DFT results

HfRuSb [F-43m] was studied in r2SCAN+SOC, where its volume of the conventional unit cell equals 247.9 Å³, its number of formula units Z equals 4 and its volume per atom equals 20.66 Å³.